DFT-PBEsol gives tetragonal Np₂Ni₂In intermetallic (No. 127) (remark: not the ground state) a magnetic moment of 7.04 μB per formula unit.
DFT-r2SCAN gives orthorhombic NbCuAl intermetallic (No. 74) a magnetic moment of 0.00 μB per formula unit.
DFT (LDA) predicts that cubic Sr₂RuAlO₆ (strontium ruthenium aluminum oxide) (No. 225) (remark: not the ground state) has a magnetic moment of 1.58 μB per formula unit.
r2SCAN+rVV10 gives monoclinic GeSi₂O₆ (No. 5) a magnetic moment of 0.00 μB per formula unit.